Calculated properties

* BaTi2FeF11 (space group I4/m): PBE+U volume of the conventional unit cell (Z = 4) 745.2 Å³
* CoNi2Cu (space group P4/mmm): hybrid DFT (HSE06) volume of the conventional unit cell 45.03 Å³, number of atoms in the cell 4
* Na2CdSTe (space group Cm): PET-OMat-S (machine-learned potential) volume of the conventional unit cell 271.5 Å³, number of atoms in the cell 10
* Ba2TiMnO6 (space group Fm-3m): DFT (PBEsol) (remark: not the ground state) volume of the conventional unit cell (Z = 4) 484.1 Å³